We ran r²SCAN+rVV10 on Cs₂Pb₂S₃ in I2₁3, #199 and found that its total magnetic moment is 0.00 μB per formula unit.
We ran PBE on Eu3SiO in Pnma and found that its total magnetic moment is 21.0 μB per formula unit.
When LuCo4B4 in P42/n is calculated with r²SCAN (remark: the magnetic order is undecided), the total magnetic moment is 0.00 μB per formula unit.
We ran r²SCAN on ScMg₃Al₄B₁₆ in P6/mmm, #191 and found that its total magnetic moment is 0.00 μB per formula unit.
We ran r²SCAN on CsHgZnF₆ in Imma, #74 and found that its total magnetic moment is 0.97 μB per formula unit.
When Ca₄HfN₄ in P1̄, #2 is calculated with HSE06, the total magnetic moment is 0.00 μB per formula unit.
We ran r²SCAN on Cr2TiS4 in C2/m and found that its total magnetic moment is 7.95 μB per formula unit.
We ran r²SCAN on PrPd₃Be₂ in C2/m, #12 (remark: 4f moments left out) and found that its total magnetic moment is 0.00 μB per formula unit.
We ran PBEsol+SOC on chromium trihydride (CrH₃) in Pm3̄m, #221 (remark: another spin order may be lower) and found that its total magnetic moment is 2.26 μB per formula unit.
When CaAu₂Zn₃ in P6/mmm, #191 is calculated with r²SCAN, the total magnetic moment is 0.00 μB per formula unit.
We ran PBEsol on FePd₃B₄ in Pm, #6 (remark: another spin order may be lower) and found that its total magnetic moment is 0.97 μB per formula unit.
When terbium oxyselenide (Tb₂O₂Se) in P3̄m1, #164 is calculated with r²SCAN+rVV10 (remark: 4f moments left out), the total magnetic moment is 0.00 μB per formula unit.
When KFePdF₆ in Pnma, #62 is calculated with r²SCAN+U, the total magnetic moment is 0.00 μB per formula unit.
When RhPd₂Pt₆ in Immm, #71 is calculated with PBE, the total magnetic moment is 0.00 μB per formula unit.
When Cs3LaOBr4 in Immm is calculated with r²SCAN, the total magnetic moment is 0.00 μB per formula unit.
When LiGaH4 in I-4 is calculated with r²SCAN, the total magnetic moment is 0.00 μB per formula unit.